First-principles data

- Ba8Bi6O21 (P-1): r2SCAN average volume of barium atoms by Bader partitioning 23.9 Å^3, average volume of bismuth atoms by Bader partitioning 14.0 Å^3, average volume of oxygen atoms by Bader partitioning 15.0 Å^3